Computed values

r²SCAN predicts that Ba1 O1 Sn1 Sr2 (P4/mmm) has a unit cell volume (Z = 1) of 146.2 Å³.

r²SCAN predicts that Cu1 Nb1 O3 (C2/m) has a conventional cell volume of 550.4 Å³ and a number of formula units Z of 8.

GGA-PBEsol gives HfZrGe2O8 (I-4m2) a conventional cell volume of 280.0 Å³ and a number of formula units Z of 2.

vdW-DF2 gives Cs2SnP2Se6 (P21/c) a conventional cell volume (44 atoms) of 1620 Å³.

MACE-MPA-0 (machine-learned potential) predicts that WC (P213) has a volume of the conventional unit cell of 82.77 Å³ and a number of atoms in the cell of 8.

GFN1-xTB (tight binding) predicts that Ga4InP3As2 (Cm) has a unit cell volume (20 atoms) of 466.9 Å³.

PET-OMat-S (machine-learned potential) predicts that B5 Bi2 P2 Sb1 (R3m) has a volume of the conventional unit cell (hexagonal axes, Z = 3) of 499.4 Å³.

GFN1-xTB (tight binding) gives B4N3As (P3m1) a cell volume V of 61.96 Å³ and a number of formula units Z of 1.

LDA predicts that Cd4 Fe5 Mn1 (P4/mmm) has a unit cell volume (10 atoms) of 134.8 Å³.

SevenNet-0 (machine-learned potential) gives F10 Hg1 In2 Zn1 (P-1) a conventional cell volume of 220.4 Å³, a number of atoms in the cell of 14 and a volume per atom of 15.74 Å³.

r²SCAN predicts that Fe1 Ni1 (Fd-3m) has a unit cell volume (32 atoms) of 361.3 Å³ and a volume per atom of 11.29 Å³.

GGA-PBE predicts that PtRu3 (R-3m) has a unit cell volume (hexagonal axes) of 171.4 Å³ and a number of atoms in the cell of 12.

GGA-PBEsol predicts that Cd1 Co2 O3 (P3m1) (remark: not the ground state) has a unit-cell volume (Z = 1) of 74.32 Å³ and a volume per atom of 12.39 Å³.

r²SCAN+U gives As1 Bi1 Mn1 O5 (P-1) a volume of the unit cell (16 atoms) of 222.6 Å³.

r²SCAN predicts that nickel subselenide (Ia-3d) has a volume of the unit cell (40 atoms) of 608.4 Å³.

HSE gives Fe1 I1 Na1 O6 (P312) a unit cell volume (9 atoms) of 112.4 Å³.